1. LiGaBr4 (P21/c), (010) surface, ending in Li over Br: r²SCAN+rVV10 displacement of surface lithium atoms away from the middle of the slab -1.25 Å